[PBEsol] MnP-type PdSi [Pnma, no. 62]: unit cell volume = 116.3 Å³, number of formula units Z = 4